DFT results

1. TaZr2C2N (space group P3m1): LDA mean atomic volume 12 Å³ per atom